Calculated properties

- TiGe in F-43m: DFT (PBE) unit cell volume 201.2 Å³, number of atoms in the cell 8, volume per atom 25.15 Å³
- SnCd3SeTe3 in Amm2: HSE06 hybrid DFT unit-cell volume 527.2 Å³, number of formula units Z 2, volume per atom 32.95 Å³
- Ca5MgP4 in Pnma: r²SCAN+rVV10 cell volume V (40 atoms) 967.6 Å³
- galena (PbS): r2SCAN meta-GGA conventional cell volume 213.2 Å³, number of atoms in the cell 8, volume per atom 26.65 Å³
- Ag2MgSnSe2S2 in C2: r²SCAN+rVV10 volume of the conventional unit cell (16 atoms) 402.2 Å³, volume per atom 25.14 Å³
- ZrVMo2N4 in P3m1: PET-MAD-S 1.6 (machine-learned potential) unit cell volume (8 atoms) 81.94 Å³
- Cu2Sn2As2PSb in P1: r2SCAN meta-GGA conventional cell volume 194.7 Å³, number of formula units Z 1
- MgYNi2Si2 in P-3m1: DFT (PBEsol) unit cell volume 91.93 Å³, number of formula units Z 1
- Ti2FeCoSi in P1: r2SCAN meta-GGA unit cell volume (Z = 11) 717.2 Å³
- Ba3SrSn4O12 in Pmmm: r2SCAN meta-GGA volume of the conventional unit cell 278.4 Å³, number of atoms in the cell 20, volume per atom 13.92 Å³
- Co4IrPd4 in Cmcm: r2SCAN meta-GGA conventional cell volume 479.2 Å³, number of atoms in the cell 36
- NbRh3Cd2 in P4/mmm: HSE06 hybrid DFT volume of the unit cell (Z = 1) 97.16 Å³, volume per atom 16.19 Å³
- Y6ScGaN8 in C2/m: DFT (PBEsol) unit-cell volume (32 atoms) 426.9 Å³
- Ti4N5 in P-1: r2SCAN meta-GGA volume of the unit cell 370.4 Å³, number of atoms in the cell 36, volume per atom 10.29 Å³
- HgMo(SO4)2 in R-3: r²SCAN+U cell volume V (hexagonal axes, 36 atoms) 489.6 Å³
- Nb3Fe3B in Fd-3m: r2SCAN meta-GGA volume of the conventional unit cell 1567 Å³, number of atoms in the cell 112
- Zn3S2Se in Cmc21: r2SCAN meta-GGA unit cell volume 494.1 Å³, number of atoms in the cell 24
- Sc2NiB2 in P-6m2: r2SCAN meta-GGA volume of the conventional unit cell (5 atoms) 63.20 Å³
- MgCu2In in Fm-3m: r2SCAN meta-GGA volume of the unit cell (Z = 4) 249.7 Å³
- La2SbBr2 in P-3m1: rev-vdW-DF2 unit-cell volume 172.6 Å³, number of atoms in the cell 5
- WSiC2 in Pmn21: r2SCAN meta-GGA volume of the unit cell 92.52 Å³, number of formula units Z 2
- TaW3 in R-3m: DFT (PBEsol) volume of the conventional unit cell (hexagonal axes, 36 atoms) 595.7 Å³, volume per atom 16.55 Å³
- w-BN in P63mc: DFT-LDA volume of the unit cell 22.99 Å³, number of formula units Z 2, volume per atom 5.747 Å³
- Be2Ge2PAs3 in C2: r²SCAN+rVV10 volume of the unit cell 305.5 Å³, number of atoms in the cell 16